First-principles data

## Ba3Al2O6 (barium aluminum oxide) [I4/mmm, No. 139]
GGA-PBEsol results
unit cell volume (22 atoms): 322.9 Å³

## EuIn2Si2 (europium indium silicide) [P4mm, No. 99]
PET-OMat-S (machine-learned potential) results
unit cell volume (5 atoms): 146.0 Å³

## Ca12V7WO32 (calcium vanadium tungsten oxide) [P1, No. 1]
PBE0 results
unit cell volume (Z = 1): 669.8 Å³

## Cs4PRb2Sb [P-6m2, No. 187]
GGA-PBEsol results
unit cell volume: 371.7 Å³
number of formula units Z: 1